Simulation summary

Crystal & Space group & Method & Optical absorption per unit volume of a small spherical particle in water between 400 and 700 nm [μm²/μm³] & Optical absorption per unit volume of a small spherical particle in water between 700 and 1350 nm [μm²/μm³] \\
\hline
BaCaGaGe & Amm2, #38 & DFT-r2SCAN & 16 & 5.4 \\
UCoAl & P-62m, #189 & DFT-r2SCAN & 11 & 3.4 \\
ScZn$_{2}$In & Amm2, #38 & DFT-r2SCAN & 15 & 4.5 \\
LuTc$_{4}$Ge$_{2}$ & Cmmm, #65 & DFT-r2SCAN & 6.9 & 4.7 \\
Ag3Au12In & P-6m2 & DFT-r2SCAN & 30 & 1.6 \\
Y$_{3}$Zn$_{4}$Ga$_{4}$ & Immm, #71 & DFT-r2SCAN & 10 & 4.2 \\
VCr$_{4}$Al & P4/mmm, #123 & DFT-r2SCAN & 8.2 & 2.8 \\
Ni2SmSb2 & #129 & DFT-r2SCAN & 17 & 6.6 \\
Au5In2Ga & P1 & DFT-r2SCAN & 12 & 2.6 \\
Sc$_{4}$AgAl$_{3}$ & Pmmm, #47 & DFT-r2SCAN & 17 & 4.4 \\
ordered LaGa$_{0.5}$Al$_{3.5}$ & P4mm, #99 & DFT-r2SCAN & 11 & 4.2 \\
Ta$_{3}$Rh$_{2}$Ir & P4/mmm, #123 & DFT-r2SCAN & 10 & 6.9 \\